Calculated properties

crystal	symmetry	theory	result
Zr3GeO8	P-43m, no. 215	rigid-ion Morse (force field)	cell volume V (Z = 1) 131.4 Å³; volume per atom 10.95 Å³
VSbTe4	C2/m, no. 12	r2SCAN+rVV10	cell volume V (Z = 2) 359.8 Å³; volume per atom 29.98 Å³
Ag5CuSn2	Pm, no. 6	PBEsol	cell volume V (8 atoms) 139.9 Å³
CdSe	P6_3/mmc, no. 194	PBEsol	cell volume V (4 atoms) 90.85 Å³; volume per atom 22.71 Å³